monolayer SnSe on NbN(100) / r²SCAN+rVV10 (remark: the sheet didn't stay whole) / spacing: 2.783 Å / work function of the contact: 3.199 eV / change of vacuum level on adding the sheet: 0.382 eV
CaF2(110) covered by Fe(110) / r²SCAN+rVV10 / spacing: 2.35 Å
HfSiO4(101) covered by TiN(001) / r²SCAN+rVV10 / spacing: 2.09 Å
corundum-structured Al2O3(11−20) covered by Mo(110) / r²SCAN+rVV10 / spacing: 1.65 Å
V-terminated SrVO3(001) covered by Co(0001) / r²SCAN+rVV10 / spacing: 1.93 Å
Al(111) on OsB2(110) (ruthenium diboride structure) / r²SCAN+rVV10 / spacing: 1.81 Å
NaF(110) covered by Cd(0001) / r²SCAN+rVV10 / spacing: 2.74 Å
AgMg(110) on ZrO2(−111) (baddeleyite structure) / r²SCAN+rVV10 / spacing: 1.78 Å
CuZn(110) on O-ended PtCoO2(0001) (delafossite structure) / r²SCAN+rVV10 / spacing: 1.92 Å
La2SiO5(100) covered by Pt(001) / r²SCAN+rVV10 / spacing: 2.20 Å
BiOCl(001) covered by Re(0001) / r²SCAN+rVV10 / spacing: 2.68 Å
baddeleyite-structured HfO2(−111) covered by Bi(0001) / r²SCAN+rVV10 / spacing: 2.34 Å
baddeleyite-structured HfO2(111) covered by NiAl(110) / r²SCAN+rVV10 / spacing: 1.71 Å
MgF2(101) covered by Ag(111) / r²SCAN+rVV10 / spacing: 2.48 Å
TaSi2(10−11) covered by Ru(0001) / r²SCAN+rVV10 / spacing: 1.72 Å
Zr-terminated CaZrO3(010) covered by Au(001) / r²SCAN+rVV10 / spacing: 2.19 Å
YF3(111) covered by Ru(0001) / r²SCAN+rVV10 / spacing: 2.05 Å
HfSiO4(100) covered by RuAl(110) / r²SCAN+rVV10 / spacing: 1.83 Å
Ta2C(01−11) covered by RuAl(110) / r²SCAN+rVV10 / spacing: 2.21 Å
CaWO4(001) covered by Ru(0001) / r²SCAN+rVV10 / spacing: 1.80 Å
SrSnO3(001) covered by Pt3Sn(111) / r²SCAN+rVV10 / spacing: 1.89 Å
Ru(0001) on Nb2O5(111) (B-type pentoxide structure) / r²SCAN+rVV10 / spacing: 1.89 Å
Ta2O5(100) covered by Bi(0001) / r²SCAN+rVV10 / spacing: 2.65 Å